Simulation summary

According to r2SCAN, the barium ruthenium oxide Ba3RuO6 (#14) has a gain of the lowest order found, collinear or not, over the try's own of 0.0 meV per magnetic atom, a gain of a non-collinear order with the crystal held of 0.0 meV per magnetic atom, a gain of a non-collinear order over the lowest collinear one of 0.0 meV per magnetic atom, a gain of a non-coplanar order over the lowest flat or collinear one of 0.0 meV per magnetic atom, a lead of the lowest order, collinear or not, over parallel spins of 1 meV per magnetic atom and a magnetisation with spins free to turn of 0.00 T.
At the r2SCAN+U+rVV10 level, the manganese palladium fluoride MnPdF4 (#148) shows a gain of the lowest order found, collinear or not, over the try's own of 0.7 meV per magnetic atom, a gain of a non-collinear order with the crystal held of 0.0 meV per magnetic atom, a gain of a non-collinear order over the lowest collinear one of 0.0 meV per magnetic atom, a gain of a non-coplanar order over the lowest flat or collinear one of 0.0 meV per magnetic atom, a lead of the lowest order, collinear or not, over parallel spins of 60 meV per magnetic atom and a magnetisation with spins free to turn of 0.37 T.